| formula | symmetry | method | result |
|---|---|---|---|
| Ba<sub>2</sub>PdCuP<sub>2</sub> | P-6m2, #187 | r2SCAN meta-GGA | average interband contribution to Im(ε) in the 800–2500 nm range 8.3 |
| YPaN<sub>2</sub>Se | I4mm, #107 | r2SCAN meta-GGA | Y 4d PDOS per atom integrated over occupied states 1.5; Y 4d-band center vs. VBM (occupied states) -2.56 eV; Pa 6d PDOS per atom integrated over occupied states 2.2; Pa 6d-band center vs. VBM (occupied states) -3.59 eV; Pa 5f PDOS per atom integrated over occupied states 1.6; Pa 5f-band center vs. VBM (occupied states) -1.62 eV |
| SrPtCuZn | R3m, #160 | BLYP | electronic DOS in a window of about ±0.2 eV centered on the Fermi energy 0.380 states/eV per atom; mean Fermi velocity ⟨v<sub>F</sub>⟩ 6.302 10⁵ m/s |
| Y3SiN | Cmcm | r2SCAN meta-GGA | resistivity × MFP, worst axis 140 ×10⁻¹⁶ Ω m² |